Computed values

compound & space group & case & method & remark & result \\
\hline
MnFe₂Sb₂(PO₄)₆ & R3̄ & - & r2SCAN+U & - & site-projected magnetic moment of Mn -4.43 μB; site-projected magnetic moment of Fe 4.05 μB \\
Na₂LaHgF₈ & P1̄ & - & r²SCAN & - & electron effective mass me* at 3° to [11̄0] 4.6 m_e; electron effective mass me* at 14° from c 23 m_e; electron effective mass me* at 21° to [110] 37 m_e \\
Na₃YSc₂Te₆ & C2/m & - & r2SCAN+rVV10 & - & Y 4d orbital occupancy per atom 1.9; Sc 3d orbital occupancy per atom 1.6; Te 5s orbital occupancy per atom 1.8; centroid of the occupied Te 5s PDOS (E_VBM = 0) -10.54 eV; Te 5p orbital occupancy per atom 4.9; centroid of the occupied Te 5p PDOS (E_VBM = 0) -2.11 eV \\
Ta₄NiB & P4/mcc & - & r²SCAN & - & net magnetization 0.00 Bohr magnetons per atom \\
BaAl₂As₂ & P2₁/c & - & HSE06+SOC & - & relaxation-time-normalized electrical conductivity of the undoped crystal at 900 K 0.00088 ×10¹⁸ per Ω m s \\
C₆H₆N₂O & P2₁/c & - & r2SCAN+rVV10 & - & theoretical smallest direct gap 3.42 eV \\
CoNbO₄ & C2/m & oxygen vacancy, lattice site 4i, frac. coords [0.26, 0, 0.64] & r2SCAN with HSE06 band edges & further charges may be stable & ZPL energy for hole capture by the 0 charge state 2.29 eV; reorganization energy for hole capture by the q = 0 defect 0.41 eV; average phonon energy for hole capture in charge state 0 45 meV; Huang–Rhys factor (lower bound) for hole capture in the 0 charge state 9.1; classical barrier for nonradiative hole capture in charge state 0 2.16 eV; photoluminescence peak energy for radiative recombination of a valence-band hole with the defect in charge state 0 1.88 eV \\
La₄O₄Se₃(100) [Amm2]/BaAl₂Te₄(100) [P4/nbm] heterostructure, coincidence cell 2 & - & - & r2SCAN+rVV10 with HSE06 band edges & - & VBM of La₄O₄Se₃ relative to BaAl₂Te₄ 0.0426 eV; CBM of La₄O₄Se₃ relative to BaAl₂Te₄ 0.260 eV \\
LaCu₃In₂ & Cmmm & - & r²SCAN & - & ρλ along the worst axis 16.8 ×10⁻¹⁶ Ω m² \\
4H-SiC & - & silicon vacancy neighboring interstitial oxygen & HSE06 & v_Si–O_i(-2) can rearrange into a lower defect; v_Si–O_i can rearrange into a lower defect; v_Si can rearrange into a lower defect & pairing energy (V_Si²⁻ + Oᵢ⁰ → (V_Si–Oᵢ)²⁻, > 0 is attractive) 2.41 eV \\
Y2AgAuO4 & P-6m2 & - & r²SCAN & - & bulk modulus B 120 GPa \\
R-3m Y2C(0001) on Pmn21 Cu2CdSiS4(010) & - & - & r2SCAN+rVV10 with HSE06 band edges & this method failed a lab check: a barrier's change between two metals on one substrate & n-SBH 0.669 eV; p-SBH 1.69 eV \\
Sc₄CBi₂ & I4/mmm & - & r²SCAN & - & elastic modulus c11 157 GPa; elastic modulus c12 27.2 GPa; elastic modulus c13 36.2 GPa; elastic modulus c33 152 GPa; elastic modulus c44 23.9 GPa; elastic modulus c66 52.6 GPa \\
ZrFeIrAl & F-43m & at 300 K & r²SCAN & - & median mean free path of heat carriers 54 nm; median speed of heat-carrying phonons 2.9 km s⁻¹; median relaxation time of heat-carrying phonons 19 ps \\
LiPrTiO₄ & P4/nmm & - & r²SCAN & - & atomic volume 12.1 Å³/atom \\
Y₂ScInN₄ & Pmmm & P = 5 GPa & mBJ & - & theoretical minimum direct band gap 1.724 eV \\
Pd₂Ge & P6₃/mmc & - & vdW-DF-C09 & - & electronic density of states near the Fermi level (within about 0.2 eV) 0.541 states/eV per atom \\
ScIBr & P2₁/m & - & r2SCAN+rVV10 & - & net magnetization 0.00 Bohr magnetons per atom \\
ScSbTe3 & Pnma & - & HSE06 & - & theoretical bandgap energy 1.15 eV \\
C12H11Cl2MnN5O & Cc & - & r2SCAN+rVV10 & - & me* (⊥ bc) 2.4 m_e; effective mass of electrons along the crystallographic b axis 4.1 m_e; electron m* (∥ c) 6.3 m_e \\
Ag₂AuSiTe₄ & I4̄2m & - & r2SCAN+rVV10 & - & mean Ag Bader volume 24.4 Å3; mean Au Bader volume 28.8 Å3; mean Si Bader volume 17.2 Å3; mean Te Bader volume 35.5 Å3 \\
GaTeCl & Pnnm & at T = 600 K & r2SCAN+rVV10 & - & median speed of the phonons responsible for heat conduction along the easiest heat-flow direction 1.5 km s⁻¹; median phonon scattering time for heat-carrying modes in the direction of best heat conduction 4.3 ps \\
Sr₂Tc₂Si₂C & C2/m & - & r²SCAN & - & 400–700 nm absorption cross section per volume of a sphere in water in the small-particle limit 15 μm²/μm³; 700–1350 nm absorption cross section per volume of a sphere in water in the small-particle limit 6.2 μm²/μm³ \\
MoAlB4 & P6/mmm & -1.6% uniaxial strain along [1-100] & PBEsol & without LO-TO splitting & highest phonon wavenumber at q = 0 (without LO–TO splitting) 934 cm^-1 \\
NaYbAs2O7 & C2 & - & r²SCAN & - & distance between the nearest arsenic and oxygen atoms 1.66 Å; distance between the nearest ytterbium and oxygen atoms 2.18 Å; distance between the nearest sodium and oxygen atoms 2.32 Å \\
Fr₂KGaCl₆ & Fm3̄m & - & r2SCAN+rVV10 & - & distance between the nearest gallium and chlorine atoms 2.37 Å; distance between the nearest potassium and chlorine atoms 2.96 Å; distance between the nearest francium and chlorine atoms 3.78 Å \\
Rb₂CaZrO₄ & Pbcm & - & r2SCAN+rVV10 & - & theoretical bandgap energy 4.37 eV \\
Al4N2AsSb & Pmm2 & - & PET-MAD-S 1.6 (machine-learned potential) & - & ΔEf -0.55 eV/atom \\
PdAu₂Zn₇ & P3m1 & - & r²SCAN & - & density of states at the Fermi level with spin-orbit coupling 0.29 per eV per atom \\
Sr₄AsPBr₂ & P2/m & at T = 300 K & r2SCAN+rVV10 & - & cubic anharmonic force as a percentage of the harmonic force at classical thermal displacements 19; percentage contribution of four-phonon processes to the scattering of heat-carrying phonons 19; coherence contribution to lattice thermal conductivity in percent 6 \\
Ti₂SiGeO₈ & I4̄m2 & - & r²SCAN & - & ε(0) 32.5 \\
NaLi₂AlF₆ & R3 & - & HSE06 & - & theoretical smallest direct gap 10.34 eV; theoretical electronic band gap Eg with SOC included 10.21 eV \\